First-principles data

At the HSE06 level, Rb4RhO4 (C2/m) shows an average bond length from Rb to its 4 closest atoms of 2.846 Å.